Computed values

We ran r2SCAN on Ba2Al2Si3 [C2/m, No. 12] and found that its ⟨V_Bader⟩(Ba) is 28.6 Å3, its ⟨V_Bader⟩(Al) is 10.5 Å3 and its ⟨V_Bader⟩(Si) is 37.0 Å3.

We ran r2SCAN on MgPt8 [I4/mmm, No. 139] and found that its N(EF) with SOC is 1.02 per eV per atom and its cohesive energy including spin-orbit coupling is 5.04 eV per atom.